Computed values

BiCl₃ [R3̄c, rhombohedral]; Meep, on r2SCAN with the gap of HSE06; 248 nm extinction ratio as a wire-grid polarizer 27.7 dB; wire-grid transmission for the passed polarisation at 248 nm 47 %
AgHg₂AlTe₄ [I4̄2m, tetragonal], gap: G0W0, wavelength: 248, period: 100, width: 30, height: 150; Meep, on r2SCAN+rVV10 with the gap of G₀W₀@r2SCAN; 248 nm extinction ratio as a wire-grid polarizer 42.9 dB; wire-grid transmission for the passed polarisation at 248 nm 42 %